Computed values

At the DFT-r2SCAN level, Na₃PO₃S (space group R3c) shows a cell volume (hexagonal axes) of 714.2 Å³ and a number of atoms in the cell of 48. At the DFT-PBEsol level, La₃YIn₂Se₃S₃ (space group Cm) shows a cell volume (Z = 2) of 630.4 Å³.